DFT results

r²SCAN predicts that Ba<sub>6</sub>V<sub>4</sub>SeS<sub>15</sub> (space group Cc) has a magnetic moment per formula unit of 0.00 μB.

r²SCAN predicts that Hf<sub>3</sub>TaC<sub>2</sub>N<sub>2</sub> (space group R-3m) has a magnetic moment per formula unit of 0.00 μB.

r2SCAN+U gives KAgFe<sub>2</sub>O<sub>4</sub> (space group P-3m1) a magnetic moment per formula unit of 0.00 μB.

rVV10 gives Fe<sub>2</sub>Ga<sub>2</sub>S<sub>5</sub> (space group P-3m1) (remark: not the ground state) a magnetic moment per formula unit of 7.31 μB.

PBEsol predicts that ZrNbFe<sub>3</sub>Co (space group R3m) (remark: not the ground state; doubtful) has a magnetic moment per formula unit of 2.36 μB.

AM05 predicts that CsFe<sub>2</sub>Se<sub>3</sub> (space group Cmcm) (remark: not the ground state) has a magnetic moment per formula unit of 5.85 μB.

HSE06 predicts that PbSi<sub>3</sub>O<sub>8</sub> (space group P3<sub>2</sub>21) has a magnetic moment per formula unit of 0.00 μB.

PBE predicts that ZrCoGe<sub>2</sub> (space group Pmc2<sub>1</sub>) has a magnetic moment per formula unit of 0.14 μB.

r2SCAN+D3(BJ) predicts that HgIrCl<sub>6</sub> (space group C2) has a magnetic moment per formula unit of 0.99 μB.

PBEsol gives Nb2MoWFe8 (space group P3m1) (remark: doubtful; another spin order may be lower) a magnetic moment per formula unit of 2.99 μB.

r²SCAN predicts that TiSi<sub>2</sub>P<sub>2</sub>SeS (space group Pnma) has a magnetic moment per formula unit of 0.00 μB.

r²SCAN gives VRhPd2 (space group P4/mmm) a magnetic moment per formula unit of 0.00 μB.

r²SCAN predicts that GaZrTaO<sub>6</sub> (space group P321) has a magnetic moment per formula unit of 0.00 μB.

LDA gives Co2AsO6 (space group P-31m) (remark: another spin order may be lower) a magnetic moment per formula unit of 1.10 μB.

r²SCAN gives PrPtGeSi<sub>2</sub> (space group Imm2) (remark: 4f moments left out) a magnetic moment per formula unit of 0.00 μB.

r²SCAN predicts that NiRh7 (space group Fm-3m) has a magnetic moment per formula unit of 3.2 μB.

r²SCAN predicts that Co<sub>3</sub>Al<sub>4</sub> (space group R-3m) has a magnetic moment per formula unit of 2.99 μB.

r²SCAN predicts that MgRu<sub>2</sub>O<sub>6</sub> (space group P4<sub>2</sub>/mnm) has a magnetic moment per formula unit of 0.00 μB.

r2SCAN+rVV10 gives Mn<sub>4</sub>CN (space group I-4m2) a magnetic moment per formula unit of 0.16 μB.

r²SCAN predicts that GdI<sub>2</sub>Br (space group C2/m) has a magnetic moment per formula unit of 0.00 μB.

HSE06+D3 predicts that ZrO2 (space group P-3m1) has a magnetic moment per formula unit of 0.00 μB.

PBE0 predicts that Sr16AlHf7O32 (space group Pm) (remark: the magnetic order is undecided) has a magnetic moment per formula unit of 1.00 μB.

r²SCAN gives osmium ditelluride (space group Pnnm) a magnetic moment per formula unit of 0.00 μB.

r2SCAN+U predicts that GaCrVO<sub>4</sub>Br (space group C2/m) has a magnetic moment per formula unit of 0.00 μB.